Formula, Space group, Theory, Result
LiCoTe, P4/nmm, r2SCAN meta-GGA, cell volume (Z = 2) 108.8 Å³; volume per atom 18.14 Å³
Ti4NiBi2, I4/mcm, r²SCAN+rVV10, cell volume 536.2 Å³; number of formula units Z 4
CoPtCu, P3m1, PET-OMat-S (machine-learned potential), cell volume 39.34 Å³; number of atoms in the cell 3
hafnium titanate, P21/c, DFT (PBE), cell volume 140.7 Å³; number of atoms in the cell 12; volume per atom 11.73 Å³